Simulation summary

formula  space group  method  result
tetragonal LaLi$_{5}$F$_{8}$  I$\bar{4}$m2  r²SCAN  conventional cell volume 307.8 Å³; number of formula units Z 2; volume per atom 10.99 Å³
monoclinic metavanadic acid (VO$_{2}$(OH))  P2$_{1}$/c  r²SCAN+U+rVV10  unit cell volume (40 atoms) 396.4 Å³
rhombohedral RaPbCl$_{6}$  R$\bar{3}$  GGA-PBEsol  volume of the conventional unit cell (hexagonal axes, 24 atoms) 649.1 Å³
tetragonal Ti$_{4}$IrAg  P4/mmm  HISS  conventional cell volume 97.00 Å³; number of formula units Z 1
orthorhombic CSi$_{5}$  Imm2  GGA-PBE  cell volume 198.3 Å³; number of formula units Z 2
tetragonal ordered Mg$_{0.5}$Cd$_{0.5}$SnSb$_{2}$  I$\bar{4}$  PBEsol+D3(BJ)  unit-cell volume (16 atoms) 530.3 Å³
LaBiI2F  P3m1  r²SCAN  cell volume 348.2 Å³; number of formula units Z 2
trigonal TiSnSi$_{2}$O$_{8}$  P3m1  PBE+U  cell volume V 269.2 Å³; number of formula units Z 1
hexagonal LaPtP  P$\bar{6}$m2  r²SCAN+SOC  cell volume 63.56 Å³; number of atoms in the cell 3; volume per atom 21.19 Å³
zinc-blende gallium(III) nitride  F$\bar{4}$3m  GGA-PBE  unit cell volume 94.19 Å³; number of atoms in the cell 8
monoclinic MnP$_{2}$S$_{6}$  C2/c  r²SCAN  unit cell volume 817.9 Å³; number of formula units Z 4; volume per atom 22.72 Å³
rhombohedral YPdAu$_{4}$  R3m  optB86b-vdW  conventional cell volume (hexagonal axes, 18 atoms) 339.7 Å³; volume per atom 18.87 Å³
cubic NbCr$_{4}$Al  F$\bar{4}$3m  r²SCAN  volume of the unit cell (24 atoms) 315.1 Å³
monoclinic MoAsO$_{4}$  Cc  r²SCAN+U  unit cell volume (Z = 4) 310.1 Å³
orthorhombic ordered Sr$_{0.5}$Ca$_{0.5}$AuAs  Imm2  r²SCAN  unit-cell volume (12 atoms) 289.1 Å³
tetragonal PdCu$_{2}$Si  P4/mmm  PET-OMat-S (machine-learned potential)  volume of the unit cell (Z = 1) 51.53 Å³
monoclinic ZrSe$_{2}$Cl$_{2}$  C2/m  vdW-DF3-opt1  unit cell volume 483.3 Å³; number of formula units Z 4; volume per atom 24.16 Å³
triclinic Zn$_{4}$ZrGeSi$_{2}$N$_{8}$  P1  GGA-PBE  unit cell volume (16 atoms) 186.8 Å³; volume per atom 11.68 Å³
orthorhombic NbPSe  Immm  HSE  cell volume 206.4 Å³; number of atoms in the cell 12
Sc4P3S  Pm-3m  GGA-PBEsol  unit cell volume 142.2 Å³; number of atoms in the cell 8
tetragonal La$_{2}$CoNi$_{3}$As$_{4}$  P$\bar{4}$m2  r²SCAN  cell volume V (10 atoms) 170.9 Å³
trigonal WMoC  P3m1  r²SCAN  volume of the conventional unit cell 37.46 Å³; number of atoms in the cell 3
AgGe12Si16As3  P1  r²SCAN  unit cell volume 689.6 Å³; number of atoms in the cell 32; volume per atom 21.55 Å³
trigonal PtCu$_{2}$  P$\bar{3}$m1  GGA-PBE  cell volume (3 atoms) 40.32 Å³